Computed values

| crystal | space group | case | method | remark | result |
|---|---|---|---|---|---|
| CaZnO2 | Pnma | electrons | r2SCAN+SOC | - | peak thermoelectric power factor per relaxation time at 300 K 2.5 ×10¹⁰ W/(m K² s); peak thermoelectric power factor per relaxation time at 600 K 6.9 ×10¹⁰ W/(m K² s); peak thermoelectric power factor per relaxation time at 900 K 12 ×10¹⁰ W/(m K² s) |
| Ti₄Mo₃Cu | Pmmm | - | r2SCAN | metallic, and in good metals electrons carry most of the heat | carrier thermal conductivity at 300 K according to the Wiedemann–Franz law 21 W m-1 K-1; ratio of bulk to shear moduli (K/G) 3.54; vl 5.62 km s⁻¹; vt 2.55 km s⁻¹; mean acoustic wave velocity 2.87 km s⁻¹; Debye temperature 344 K; glass limit of κ_lat 0.96 W m-1 K-1 |
| cubic antiperovskite Ca₃BiN | - | missing N atom, in the growth that favours it most | r2SCAN with HSE06 band edges | further charges may be stable | formation energy (charge +3, Fermi level at VBM) -0.82 eV; formation energy (charge +2, Fermi level at VBM) -1.43 eV; formation energy (charge +1, Fermi level at VBM) -0.91 eV; formation energy (charge 0, Fermi level at VBM) 0.13 eV |
| Im3̄m Fe (100)/Pn3̄m SiC₂N₄ (100) interface | - | - | r2SCAN+rVV10 with HSE06 band edges | this method failed a lab check: a barrier's change between two metals on one substrate | ΦBn 2.89 eV; ΦBp 2.67 eV |
| monoclinic Na₃AlF₆ | - | at 300 K | r2SCAN | - | frequency at 50% cumulative lattice thermal conductivity 51 cm^-1; frequency at 90% cumulative lattice thermal conductivity 248 cm^-1 |
| Zr5Si2Te2 | Cmce | - | r2SCAN | - | Zr 4d partial density of states at the Fermi level per eV per Zr atom 0.48; Si 3p partial density of states at the Fermi level per eV per Si atom 0.062; Te 5s partial density of states at the Fermi level per eV per Te atom 0.007; Te 5p partial density of states at the Fermi level per eV per Te atom 0.072 |
| C₆H₄FeN₃O₄S | P1̄ | - | r2SCAN+rVV10 | - | elastic constant C45 -0.3 GPa; elastic constant C46 -0.9 GPa; elastic constant C56 -0.3 GPa |
| Ca2YHfSb4 | P2/m | - | r2SCAN+rVV10 | - | ρλ along the worst axis 63.8 ×10⁻¹⁶ Ω m² |
| Bi₅Ga₃Cl₁₂ | R3̄c | - | r2SCAN+rVV10 | - | ratio of bulk to shear moduli (K/G) 3.61; vl 2.41 km s⁻¹; vt 1.09 km s⁻¹; mean acoustic wave velocity 1.22 km s⁻¹; Debye temperature 118 K; glass limit of κ_lat 0.27 W m-1 K-1 |
| Sc₄NiCu₃ | P4/mmm | - | PBEsol | - | softest optical mode frequency at q = 0 (negative if unstable) 74.57 cm^-1; phonon contribution to the basal-plane electrical resistivity at 300 K 20.11 μΩ cm; 300 K lattice-scattering resistivity along c 22.61 μΩ cm; λep 0.420; electron mean free path λ (300 K) 4.535 nm |
| RbAuBr₃ | C2/m | - | r2SCAN+SOC | The undoped crystal's own electrons and holes change the coefficient by 10 μV/K or more up to 10¹⁹ per cm³ at 600 K and up to 10²⁰ at 900 K, and the second set's often at heavier doping and lower temperature too. Those values, of which some even have their sign reversed, hang on the gap, and on giving electrons and holes the same relaxation time. r2SCAN usually makes a gap too narrow. HSE06 gives these bands a gap of 0.76 eV | thermoelectric power of the undoped crystal along its least conducting principal axis at 300 K 854 uV/K; thermoelectric power of the undoped crystal along its least conducting principal axis at 600 K 562 uV/K; thermoelectric power of the undoped crystal along its least conducting principal axis at 900 K 445 uV/K |
| La6NbO12 | R-3 | - | r2SCAN | - | Nb–O nearest-neighbor distance 2.02 Å; La–O nearest-neighbor distance 2.34 Å |
| ZrBe₂C₂ | P3̄m1 | - | r2SCAN | - | ρ_calc 4.70 g/cc; ΔE vs. competing phases 70 meV atom⁻¹; crystal binding energy relative to isolated atoms 6.21 eV per atom; D(EF) 0.06 per eV per atom |
| Fe2WSi | P4/mmm | - | r2SCAN+SOC | - | MAE density 7.36 MJ/m³; anisotropy energy E_ani 1.1 meV per magnetic atom |
| AcMoN3 | C2/c | - | r2SCAN | - | formation enthalpy -1.07 eV per atom |
| Cr₃Ru (110) | P4/mmm | 8.0 Å film | TM | doubtful | mean density of states in a window of roughly ±0.2 eV centred on EF 1.086 states/eV per atom; spin polarization near the Fermi level 26.01 %; largest atomic spin magnetic moment 2.927 μB |